Simulation summary

double perovskite calcium magnesium tungstate, niobium-for-tungsten substitution; r2SCAN with HSE06 band edges; trap level Et − Ev (0/+): 0.83 eV; trap depth Ec − Et (0/+): 4.01 eV; trap level Et − Ev (−/0): 1.12 eV; trap depth Ec − Et (−/0): 3.73 eV
AgAuTeSe3 in P21/m, no. 11, silver vacancy; r2SCAN+rVV10 with HSE06 band edges; trap level Et − Ev (−/0): 0.02 eV; trap depth Ec − Et (−/0): 0.21 eV
h-BN in P63/mmc, N vacancy; HSE06 hybrid DFT; trap level Et − Ev (0/+): 3.35 eV; trap depth Ec − Et (0/+): 2.20 eV; trap level Et − Ev (−/0): 4.28 eV; trap depth Ec − Et (−/0): 1.27 eV
ordered Mg0.5Cd0.5O in Cm, no. 8, fluorine-for-oxygen substitution, site 2a at 0.31 0 0.46; HSE06 hybrid DFT; trap level Et − Ev (0/+): 2.36 eV; trap depth Ec − Et (0/+): 0.06 eV
CaHfTi2O7 in P-1, no. 2, niobium-for-hafnium substitution, site 2i at 0.5 0.76 0.97; DD-RSH-CAM (remark: further charges may be stable); trap level Et − Ev (0/+): 4.11 eV
stannite-type Cu2HgGeS4, nitrogen-for-sulfur substitution; r2SCAN with HSE06 band edges; trap level Et − Ev (−/0): 0.06 eV; trap depth Ec − Et (−/0): 1.02 eV
Sc2GeTe4 in C2/m, no. 12, zirconium-for-scandium substitution; DD-RSH-CAM; trap level Et − Ev (0/+): 0.76 eV; trap depth Ec − Et (0/+): 0.00 eV
Ag2SnSe3 in Imm2, no. 44, antimony-for-tin substitution; r2SCAN+rVV10 with HSE06 band edges; trap level Et − Ev (0/+): 0.05 eV; trap depth Ec − Et (0/+): 0.06 eV
LiGaSi2O6 clinopyroxene in C2/c, no. 15, phosphorus-for-silicon substitution; r2SCAN with HSE06 band edges (remark: The perfect crystal gains by a distortion that a defect or a carrier set off in another calculation, so it is probably unstable at 0 K, and these numbers are for the undistorted form); trap level Et − Ev (0/+): 5.47 eV; trap depth Ec − Et (0/+): 1.05 eV
amorphous Sc2O3, electrons trapped by the film itself, mean over sites; r2SCAN meta-GGA (remark: the same calculation in HSE06 failed its lab check; a learned potential made the glass); trap level Et − Ev (−/0): 4.07 eV; trap level Et − Ev (2−/−): 4.38 eV; trap level Et − Ev (2−/0): 4.22 eV
CaZrGeO5 in P-1, no. 2, aluminum-for-germanium substitution; HSE06 hybrid DFT; trap level Et − Ev (−/0): 0.93 eV; trap depth Ec − Et (−/0): 4.74 eV
HfZrO4 in Pc, La on Zr's site next to Mg on Hf's site, an ordered alloy; HSE06 hybrid DFT (remark: the host may rearrange around La_Zr–Mg_Hf(+1); the host may rearrange around La_Zr–Mg_Hf(0)); trap level Et − Ev (0/+): 0.67 eV; trap depth Ec − Et (0/+): 4.92 eV
amorphous TeO2, arsenic-for-tellurium substitution, mean over sites; HSE06 hybrid DFT (remark: this method failed its lab check; a learned potential made the glass); trap level Et − Ev (0/+): 2.46 eV; trap depth Ec − Et (0/+): 1.46 eV; trap level Et − Ev (−/0): 0.84 eV; trap depth Ec − Et (−/0): 3.09 eV; trap level Et − Ev (−/+): 1.65 eV; trap depth Ec − Et (−/+): 2.27 eV
bismuth trioxide in P21/c, no. 14, tin-for-bismuth substitution, site 4e at 0.21 0.59 0.07; HSE06 hybrid DFT; trap level Et − Ev (−/+): 1.64 eV; trap depth Ec − Et (−/+): 1.70 eV
CuGaTeS in Cc, Si on Ga's site; DD-RSH-CAM (remark: further charges may be stable); trap level Et − Ev (−/+): 1.72 eV; trap depth Ec − Et (−/+): 0.27 eV
wurtzite zinc(II) oxide, lanthanum-for-zinc substitution; DD-RSH-CAM (remark: further charges may be stable); trap level Et − Ev (0/+): 3.89 eV; trap depth Ec − Et (0/+): 0.03 eV
silver gallium germanium sulfide in I-4, no. 82, silver vacancy; DD-RSH-CAM (remark: further charges may be stable); trap level Et − Ev (−/+): 0.57 eV; trap depth Ec − Et (−/+): 3.16 eV
aluminium nitride in P42/mnm, no. 136, phosphorus-for-nitrogen substitution; HSE06 hybrid DFT (remark: further charges may be stable); trap level Et − Ev (0/+): 0.95 eV; trap depth Ec − Et (0/+): 4.25 eV
Zn2OS in I-42d, no. 122, nitrogen-for-oxygen substitution; r2SCAN with HSE06 band edges; trap level Et − Ev (−/0): 1.02 eV; trap depth Ec − Et (−/0): 1.54 eV
beta-gallia, complex formed by a nitrogen-for-oxygen substitution and an interstitial lithium atom; r2SCAN meta-GGA; trap level Et − Ev (+/2+): 0.35 eV; trap level Et − Ev (0/+): 1.18 eV
Cu2Ga2SeS3 in C2, Cr on Cu's site; r2SCAN with HSE06 band edges; trap level Et − Ev (0/+): 0.93 eV; trap depth Ec − Et (0/+): 1.01 eV
ternary skutterudite Ge3Ir2S3 in R-3, P on S's site, site 18f at 0.05 0.6 0.1; r2SCAN with HSE06 band edges; trap level Et − Ev (−/0): 0.01 eV; trap depth Ec − Et (−/0): 1.58 eV
strontium magnesium tungstate in I4/m, no. 87, oxygen vacancy, site 8h at 0.22 0.29 0; r2SCAN with HSE06 band edges (remark: further charges may be stable); trap level Et − Ev (+/2+): 3.46 eV; trap depth Ec − Et (+/2+): 1.00 eV; trap level Et − Ev (0/+): 3.93 eV; trap depth Ec − Et (0/+): 0.53 eV
silver zinc phosphate in P21/c, no. 14, strontium-for-silver substitution; HSE06 hybrid DFT; trap level Et − Ev (−/+): 3.32 eV; trap depth Ec − Et (−/+): 0.27 eV
Ba3Sn2 in P43212, no. 96, barium vacancy, site 4a at 0.18 0.18 0; r2SCAN with HSE06 band edges; trap level Et − Ev (−/0): 0.05 eV; trap depth Ec − Et (−/0): 0.70 eV; trap level Et − Ev (2−/−): 0.16 eV; trap depth Ec − Et (2−/−): 0.59 eV
amorphous Al2O3, bismuth-for-aluminum substitution, mean over sites; r2SCAN meta-GGA (remark: the same calculation in HSE06 failed its lab check; a learned potential made the glass); trap level Et − Ev (0/+): 0.22 eV; trap level Et − Ev (−/0): 4.00 eV
Al6Ge5 in R-3c, interstitial H; r2SCAN with HSE06 band edges; trap level Et − Ev (−/+): 0.56 eV; trap depth Ec − Et (−/+): 0.27 eV
β-zinc diphosphide, carbon-for-phosphorus substitution, site 4e at 0.08 0.74 0.89; r2SCAN with HSE06 band edges; trap level Et − Ev (−/0): 0.25 eV; trap depth Ec − Et (−/0): 1.20 eV
Mg3TeO6 in R-3, interstitial Mg; HSE06 hybrid DFT (remark: further charges may be stable); trap level Et − Ev (+/2+): 4.12 eV; trap depth Ec − Et (+/2+): 0.99 eV; trap level Et − Ev (0/+): 4.21 eV; trap depth Ec − Et (0/+): 0.89 eV
quartz (silicon dioxide) in P3221, no. 154, complex formed by an aluminum-for-silicon substitution and an interstitial lithium atom; HSE06 hybrid DFT (remark: some electrons of Al_Si–Li_i(-2) may be the host's own); trap level Et − Ev (2−/0): 7.68 eV; trap depth Ec − Et (2−/0): 0.10 eV
CuHgSeBr in Pmma, no. 51, selenium-on-bromine antisite, site 2e at 0.25 0 0.49; HSE06 hybrid DFT (remark: further charges may be stable); trap level Et − Ev (−/0): 0.59 eV; trap depth Ec − Et (−/0): 1.23 eV
hexagonal gallium(III) nitride, complex formed by a scandium-for-gallium substitution and an interstitial hydrogen atom; r2SCAN meta-GGA; trap level Et − Ev (−/+): 2.16 eV